At the r2SCAN+rVV10 level, triclinic C18H14MnN8O4 (P-1) shows a B/G of 2.63, a longitudinal sound velocity of 3.96 km s⁻¹, a S-wave velocity V_S of 1.99 km s⁻¹, an average sound velocity of 2.23 km s⁻¹, a Debye temp. of 294 K and a minimum lattice thermal conductivity of 0.87 W/m·K.
According to DFT-r2SCAN, tetragonal Pr2Re3Si5 (P4/mnc) has a B_0 of 162 GPa.
According to DFT-HSE06, monoclinic RbSrBeCl5 (C2/c) has a theoretical band gap of 6.77 eV.
According to vdW-DF3-opt2, Ga4BPAs4 (Imm2) (+2% biaxial strain in the (100) plane) has an elastic strain energy of 7.855 meV per atom and an average in-plane stress (σ_xx + σ_yy)/2 (tensile > 0) of 3.212 GPa.
At the DFT-r2SCAN level, orthorhombic CoIr5Al6 (Cmmm) shows a spontaneous magnetization of 0.054 T and a spin polarisation at the Fermi level of 43 %.
At the DFT-r2SCAN level, cubic Ru2VGe (Fm-3m) shows a mean Bader atomic volume of ruthenium of 16.0 Å^3, a mean Bader atomic volume of vanadium of 9.0 Å^3 and a mean Bader atomic volume of germanium of 12.5 Å^3.
According to r2SCAN+rVV10, the (001) surface of C12H24MgO2 (P-1) (ending in H over H2C, from the bulk band edges) has a surface electron affinity (EA) of 0.20 eV.
At the r2SCAN with HSE06 band edges level, C on the N site in tetragonal GaAlN2 (I-42d) (at the chemical potential limit most favorable to the defect) shows a midgap formation energy of 2.59 eV.